First-principles data

compound & symmetry & theory & mean spins within spheres (Ni) [μB] \\
\hline
NiV7 & I4/mmm, #139 & DFT (r2SCAN) & 0.18 \\